[SCAN] WGe2 (tungsten digermanide) in I4/mmm, #139, uniaxially strained by +1% along [110], zero transverse strain: density of electronic states g(E) within roughly 0.2 eV on either side of the Fermi level = 0.177 states/eV per atom, average electron speed at the Fermi level = 4.717 10⁵ m/s
[DFT (PBEsol)] Sc6Mn3AlGa2C3 in C2/m: V/N = 14.8 Å^3/atom
[r2SCAN shifted to the HSE06 gap] K2WO3S in C2/m, #12: real part of the refractive index for E ∥ b at 589 nm = 1.83, refractive index at 589 nm at 22° to the c axis = 1.83, index of refraction at 42° to the a-axis for a wavelength of 589 nm = 2.01
[r2SCAN+U] ZnNiFeF6 in P42nm, #102: electron DOS effective mass = 0.31 m0, effective density of states at the conduction band edge at 300 K = 4.3e+18 cm^-3, energy distance to the next-lowest conduction band with the same spin orientation = 0.37 eV, separation between Ec↑ and Ec↓ = 0.16 eV, effective hole mass = 20 m0, DOS effective mass m*_DOS (holes) = 9.3 m0
[r2SCAN+rVV10] Ga3AsTe2Se in Cm: occupied As 4p band center relative to the valence band maximum = -3.27 eV, number of electrons in occupied 5s states per Te atom = 1.7, occupied Te 5s band center relative to the valence band maximum = -11.21 eV, number of electrons in occupied 5p states per Te atom = 4.1, occupied Te 5p band center relative to the valence band maximum = -2.85 eV, number of electrons in occupied 4p states per Se atom = 4.5
[r2SCAN meta-GGA] Ta5NbC6 in C2/m, #12: optical reflectivity R at 450 nm = 31 %, optical reflectivity R at 550 nm = 56 %, optical reflectivity R at 633 nm = 65 %, optical reflectivity R at 650 nm = 67 %
[optB88-vdW] MnZnSn in P4/nmm, #129, cell parameters taken from MnZnGe: magnetic moment = 0.71 μB per atom
[DFT (PBEsol)] MoPt2 in Fd-3m: E_f = 0.16 eV/atom
[r2SCAN+rVV10 with HSE06 band edges] Nb2PS10 in P21212, F on S's site, site 4c at 0.19 0.72 0.07 (remark: further charges may be stable): (+1/−1) thermodynamic transition level above the valence band edge = 0.71 eV, (+1/−1) thermodynamic transition level below the conduction band edge = 1.65 eV
[r2SCAN meta-GGA] LiY6Ni2(110) surface in Immm, #71: surface energy per unit area = 0.83 J m-2
[PET-OMat-S (machine-learned potential)] Al7P5Sb2 in R3m: V/N = 23.2 Å^3/atom
[r2SCAN meta-GGA] Pt5Ge2 in C2/c: absorptive part of the interband relative permittivity at 0.5 eV = 97, absorptive part of the interband relative permittivity at 0.75 eV = 68, absorptive part of the interband relative permittivity at 1 eV = 44, absorptive part of the interband relative permittivity at 1.25 eV = 34, absorptive part of the interband relative permittivity at 1.5 eV = 29, absorptive part of the interband relative permittivity at 2 eV = 23